DFT results

the lanthanum gallium oxide La₅Ga₂O₂ (Ima2) was studied in r²SCAN, where its cell volume V equals 966.2 Å³, its number of atoms in the cell equals 36 and its volume per atom equals 26.84 Å³. Within r2SCAN+D4, the uranium tungsten oxide UWO₆ (Amm2) is found to have a unit cell volume (16 atoms) of 258.1 Å³.